Simulation summary

## tetragonal Y$_2$Mg$_2$Ni (I4/mmm, No. 139)
LDA results
unit cell volume: 218.9 Å³
number of formula units Z: 2

## LiInSe2 (R-3m)
LAK results
unit cell volume (hexagonal axes, Z = 3): 271.7 Å³

## ZnTiN2 (I-42d)
r²SCAN results
unit cell volume (16 atoms): 191.2 Å³

## AsNO (Cc)
r²SCAN results
unit cell volume (12 atoms): 179.6 Å³

## cubic Ca$_8$Rh (Fm$\bar{3}$m, No. 225)
r2SCAN+SOC results
unit cell volume: 1409 Å³
number of formula units Z: 4
volume per atom: 39.14 Å³

## Al2VTe4 (R-3m)
r2SCAN+rVV10 results
unit cell volume (hexagonal axes): 624.1 Å³
number of formula units Z: 3
volume per atom: 29.72 Å³

## CrSi2 (I4/mmm)
r²SCAN results
unit cell volume: 69.66 Å³
number of atoms in the cell: 6

## trigonal Sn$_2$Ag$_3$AuIn$_2$Bi$_2$ (P3m1, No. 156)
r2SCAN+D3(BJ)-ATM results
unit cell volume: 281.9 Å³
number of atoms in the cell: 10